DFT results

## CdIn4As4Se (R3m), S substitutional on As (SAs) (site 1 of 4), 1 out of 16
PET-OMat-S (machine-learned potential) results
ΔE_sub: -0.67 eV

## Pd8InGa2 (Immm), Au substitutional on Pd (AuPd) (next to 2 Ga, 2 In and 7 Pd), 1 out of 24
MACE-MPA-0 (machine-learned potential) results
ΔE_sub: 0.19 eV

## MgBi4O8 (P1), Se substituting for Bi (site 3 of 4), 1 in 8
r2SCAN+D3(BJ)-ATM results
ΔE_sub: 0.83 eV

## Hf2Zn2Ga (P4/mbm), Sn substitutional on Ga (SnGa), 1 out of 6
DFT (PBEsol) results
ΔE_sub: 0.26 eV

## epsilon-In2S3, Ir substitutional on In (IrIn), 1 out of 12
DFT (r2SCAN) results
ΔE_sub: 1.09 eV

## L12 Fe3Ge, Be substitutional on Fe (BeFe), 1 out of 24
MACE-MPA-0 (machine-learned potential) results
ΔE_sub: 0.03 eV

## ordered Sn1.5Si2.5GeC3 (P1), B substitutional on C (BC) (site 4 of 6), 1 out of 12
SevenNet-0 (machine-learned potential) results
ΔE_sub: 0.08 eV

## PtAu2Zn (P4/mmm), In substitutional on Au (InAu), 1 out of 16
DFT (PBEsol) results
ΔE_sub: -0.31 eV

## vacancy-ordered double perovskite Rb2PtCl6 (Fm-3m), Cs substituting for Rb, 1 in 8
SevenNet-l3i5 (machine-learned potential) results
ΔE_sub: -0.10 eV

## Sb3AsS6 (P21/m), P substitutional on S (PS) (site 3 of 6), 1 out of 24
DFT-LDA results
remark: doubtful: it includes the strain energy of another functional's geometry
ΔE_sub: 1.50 eV

## Si7CGe6 (R3), Al substitutional on Si (AlSi) (site 3 of 3), 1 out of 14
MS2 results
remark: doubtful: it includes the strain energy of another functional's geometry
ΔE_sub: 0.72 eV

## VTaO4 (I-4m2), Ti substitutional on vanadium (Ti(V)), 1 out of 5
hybrid DFT (HSE06) results
ΔE_sub: -0.86 eV